NaCuSe (space group P4/nmm) / GGA-PBE / conventional cell volume: 115.9 Å³ / number of formula units Z: 2 / volume per atom: 19.32 Å³